Computed values

Ti4NbZn3 (space group Pmmm, #47) was studied in r²SCAN, where its net magnetic moment equals 0.00 μB per formula unit. YRe2SiC (space group Pnma, #62) was studied in PBEsol, where its net magnetic moment equals 0.00 μB per formula unit. Ni2MnGeO6 (space group C2/m, #12) was studied in r2SCAN+rVV10, where its net magnetic moment equals 0.00 μB per formula unit. Na2VS2F (space group P-3m1, #164) was studied in r2SCAN+rVV10 (remark: the magnetic order is undecided), where its net magnetic moment equals 0.00 μB per formula unit. ScIr3B2 (space group P6/mmm, #191) was studied in r²SCAN (remark: the magnetic order is undecided), where its net magnetic moment equals 0.31 μB per formula unit. Within PBEsol+SOC, CaMgMnGa2 (space group P4/mmm, #123) (remark: another spin order may be lower) is found to have a net magnetic moment of 0.58 μB per formula unit. Within PBEsol, EuPd3B (space group Pm-3m) is found to have a net magnetic moment of 0.00 μB per formula unit. Mg2SnS4 (space group Pmn21) was studied in r²SCAN, where its net magnetic moment equals 0.00 μB per formula unit. Within r2SCAN+rVV10, InAl2Sb3 (space group Cc, #9) is found to have a net magnetic moment of 0.00 μB per formula unit. FeV2Si2 (space group P4/mbm, #127) was studied in LDA (remark: other calculations of this phase find no net moment), where its net magnetic moment equals 1.40 μB per formula unit. Within HSE06+D3, CdIn2Te2O10 (space group P4_2/mnm, #136) is found to have a net magnetic moment of 0.00 μB per formula unit. Zr2Ir9Zn (space group P4/mmm, #123) was studied in r²SCAN, where its net magnetic moment equals 0.00 μB per formula unit. Within PBE0, Sr3Mg2CoO6 (space group C2) (remark: another spin order may be lower) is found to have a net magnetic moment of 3.0 μB per formula unit. CuNpF6 (space group I4/m, #87) was studied in r²SCAN, where its net magnetic moment equals 1.00 μB per formula unit. Within HSE06, LaCr2Ge2C (space group P4/mmm, #123) (remark: doubtful; another spin order may be lower) is found to have a net magnetic moment of 4.01 μB per formula unit. Within r²SCAN, Pd4Pt5Al4 (space group I4/m, #87) is found to have a net magnetic moment of 0.00 μB per formula unit. Within r²SCAN, KTaO3 (space group Pnma, #62) is found to have a net magnetic moment of 0.00 μB per formula unit. Ca3Co5Al2Si5 (space group Imm2) was studied in r²SCAN, where its net magnetic moment equals 0.00 μB per formula unit. Within r²SCAN, KFePt3O8 (space group Cm, #8) is found to have a net magnetic moment of 0.00 μB per formula unit. RbCuCoF5 (space group Imma, #74) was studied in PBE+U (remark: another spin order may be lower), where its net magnetic moment equals 2.0 μB per formula unit. Within vdW-DF-cx, WVS3Se (space group P3m1, #156) (remark: another spin order may be lower) is found to have a net magnetic moment of 0.67 μB per formula unit. Ca3LaIr (space group P4/mmm, #123) was studied in PBEsol, where its net magnetic moment equals 0.00 μB per formula unit. Within r2SCAN+U+rVV10, YVI5 (space group P-1, #2) (remark: the magnetic order is undecided) is found to have a net magnetic moment of 3.00 μB per formula unit. Within r²SCAN, AgCdF5 (space group P-1, #2) is found to have a net magnetic moment of 0.00 μB per formula unit.